DFT results

With r2SCAN, we obtain for RbPH (space group #1) a volume of the unit cell of 172.2 Å³ and a number of formula units Z of 2.